Computed values

Compound & Space group & Case & Method & Remark & Result \\
\hline
(1 0 0) Co$_2$B surface & I4/mcm & 9.8 Å film & DFT-HSE06 & doubtful & work function Φ 3.85 eV \\
Co$_3$FeSe$_4$ & Cm & - & DFT-r2SCAN & - & saturation magnetization 0.069 T; spin polarization ratio at the Fermi level 95 % \\
Pd$_4$Ag$_4$Au$_5$ & I4/m & - & DFT-r2SCAN & - & EFG V$_{zz}$ (Pd) 1.18 ×10²¹ V/m²; EFG asymmetry parameter η at the Pd site 0.16; magnitude of C$_Q$(Pd) 18.8 MHz; highest zero-field quadrupole resonance frequency of the Pd nuclei 5.60 MHz; EFG V$_{zz}$ (Ag) -1.32 ×10²¹ V/m² \\
Cu$_2$CdIn$_2$Se$_5$ & Cm & - & GAM & - & wavenumber of the lowest-lying optical phonon at the Brillouin zone centre (negative if imaginary) 32.22 cm-1 \\
Sr2SmCu2NbO8 & I4/mcm, no. 140 & - & DFT-r2SCAN & - & G-modulus 79.8 GPa; elastic modulus 202 GPa; Poisson's ratio (μ) 0.27; crystallographic density D$_x$ 6.42 g/cm³; bulk modulus 141 GPa; universal anisotropy factor A$_U$ 0.41 \\
Sr$_2$Co$_3$ & P$\bar{3}$m1 & - & r2SCAN+rVV10 & - & atomic volume 25.4 A^3/atom \\
cubic Laves phase CaNi$_2$ & - & - & DFT-r2SCAN & - & real part ε$_1$ of the complex permittivity for 633 nm light -7.1; ε″(633 nm) 17 \\
stack with a mixed oxide of gadolinium (75%) and magnesium (25%) between amorphous SiO$_2$ and amorphous HfO$_2$ & - & - & DFT-r2SCAN & a learned potential made the glass & gate threshold voltage shift -0.456 V; thickness increase 2.35 angstrom; energy difference ΔE per cation relative to the parent oxide crystal -0.079 eV \\